First-principles data

## C5H5NS3 (P-1)
r²SCAN+D3(BJ) results
unit cell volume (28 atoms): 357.1 Å³

## Zn9Cd (Amm2, no. 38)
r²SCAN results
unit cell volume: 299.3 Å³
number of formula units Z: 2
volume per atom: 14.96 Å³

## SnAg2STe2 (P3m1, no. 156)
HSE06 results
unit cell volume: 146.3 Å³
number of atoms in the cell: 6

## Ca4ZnO5 (I4)
r²SCAN+rVV10 results
unit cell volume (Z = 2): 257.8 Å³

## SnPb4S5 (I4/m, no. 87)
PET-OMat-S (machine-learned potential) results
unit cell volume (20 atoms): 532.7 Å³

## delafossite AgTaN2 (R-3m)
HSEsol results
unit cell volume (hexagonal axes): 157.4 Å³
number of formula units Z: 3

## Mn8C3N (C2/m, no. 12)
r²SCAN results
unit cell volume (Z = 2): 250.6 Å³

## Pu2O3 (P-3m1)
PET-OMat-S (machine-learned potential) results
unit cell volume (5 atoms): 72.87 Å³

## SnCa2S4 (I-42d, no. 122)
r²SCAN+rVV10 results
unit cell volume: 745.4 Å³
number of atoms in the cell: 28
volume per atom: 26.62 Å³

## Hg5CdS5Se (P3m1, no. 156)
r²SCAN results
unit cell volume: 319.7 Å³
number of formula units Z: 1
volume per atom: 26.64 Å³

## BiAlPb2O6 (Fm-3m, no. 225)
r²SCAN+rVV10 results
unit cell volume (Z = 4): 504.8 Å³

## Mn2MgI6 (P-31m, no. 162)
r²SCAN+U+rVV10 results
unit cell volume: 306.4 Å³
number of formula units Z: 1

## Y4As2S3 (P-6m2, no. 187)
PBE results
unit cell volume (9 atoms): 229.8 Å³

## Bi2Sn2Ca5 (Cmce, no. 64)
r²SCAN+rVV10 results
unit cell volume: 1133 Å³
number of formula units Z: 4

## Zn2PdMg (I4/mmm, no. 139)
r²SCAN results
unit cell volume (8 atoms): 118.1 Å³

## InLiSe2 (R-3m, no. 166)
r²SCAN+D4 results
unit cell volume (hexagonal axes, Z = 3): 256.3 Å³

## Al4Cu (I4/mmm, no. 139)
PBEsol results
unit cell volume (10 atoms): 148.2 Å³

## stannite GaZn2CuSe4 (I-42m, no. 121)
PET-OMat-S (machine-learned potential) results
unit cell volume: 369.6 Å³
number of atoms in the cell: 16

## VO (C2/m, no. 12)
r²SCAN+U results
unit cell volume (Z = 10): 213.0 Å³
volume per atom: 10.65 Å³

## wurtzite LaN
r²SCAN+rVV10 results
unit cell volume: 86.60 Å³
number of atoms in the cell: 4

## CdHg2Te3 (Imm2)
PBEsol results
unit cell volume: 413.8 Å³
number of atoms in the cell: 12
volume per atom: 34.48 Å³

## CdLiI3 (C2/m, no. 12)
PET-MAD-S 1.6+D3(BJ) (machine-learned potential) results
unit cell volume (20 atoms): 727.6 Å³

## Sr2Cu4GeP3 (P-4m2)
r²SCAN results
unit cell volume (10 atoms): 170.8 Å³

## MnGe4 (Im-3m, no. 229)
PBEsol results
unit cell volume: 177.4 Å³
number of formula units Z: 2

## Zr9Fe2Sb4 (P4/mbm)
PBE results
unit cell volume (30 atoms): 641.1 Å³
volume per atom: 21.37 Å³

## Ta2BaO6 (P-31m, no. 162)
LDA results
unit cell volume: 134.9 Å³
number of formula units Z: 1

## Pt5Si2 (C2/c, no. 15)
MACE-MPA-0 (machine-learned potential) results
unit cell volume (28 atoms): 426.9 Å³

## PdPt3Si8 (C2/m)
PBEsol results
unit cell volume (24 atoms): 376.8 Å³

## SbO2F (P21/c)
r²SCAN+rVV10 results
unit cell volume (16 atoms): 193.1 Å³
volume per atom: 12.07 Å³

## RhGe7Te16 (C2, no. 5)
r²SCAN+rVV10 results
unit cell volume (48 atoms): 1547 Å³
volume per atom: 32.22 Å³

## NiMgSi (P4/nmm, no. 129)
WC results
unit cell volume: 90.12 Å³
number of atoms in the cell: 6

## HfVC (P4/nmm)
r²SCAN results
unit cell volume: 79.98 Å³
number of formula units Z: 2